First-principles data

Bi3 Sb1 Te6 (space group R3̄m, No. 166)
functional: r2SCAN+rVV10
unit-cell volume (hexagonal axes, Z = 6): 2071 Å³
volume per atom: 34.51 Å³

L12 TaCo₃ (space group Pm3̄m, No. 221)
functional: DFT-LDA
unit cell volume: 44.69 Å³
number of formula units Z: 1
volume per atom: 11.17 Å³

C3 Ge4 Si6 Sn1 (space group Cm, No. 8)
functional: DFT-LDA
volume of the conventional unit cell: 442.8 Å³
number of formula units Z: 2

In6 P1 Sb5 (space group Pmmm, No. 47)
functional: DFT (PBEsol)
unit cell volume: 299.4 Å³
number of formula units Z: 1

GdPd5In4 (space group P4/m)
functional: DFT (r2SCAN)
unit cell volume (Z = 1): 182.9 Å³

K2 O1 S3 U1 (space group Immm, No. 71)
functional: r2SCAN+rVV10
cell volume V (14 atoms): 354.3 Å³

Co1 Ga2 O6 (space group Pnnm, No. 58)
functional: DFT (PBEsol)
cell volume V: 182.5 Å³
number of atoms in the cell: 18
volume per atom: 10.14 Å³

Se8 Ti1 Zr3 (space group Immm, No. 71)
functional: DFT (r2SCAN)
unit cell volume: 1237 Å³
number of formula units Z: 4

C₁₀H₈CdN₆Se₂ (space group P2₁/c, No. 14)
functional: r2SCAN+rVV10
cell volume V (Z = 2): 669.1 Å³

ScZrZn2 (space group Cmcm)
functional: DFT (r2SCAN)
unit cell volume: 294.4 Å³
number of atoms in the cell: 16

Hf1 Ti1 (space group P6̄m2, No. 187)
functional: r2SCAN+rVV10
unit cell volume: 39.50 Å³
number of formula units Z: 1

Pb1 Se2 Sn1 (space group P4/nmm, No. 129)
functional: DFT (PBEsol)
unit-cell volume (8 atoms): 218.3 Å³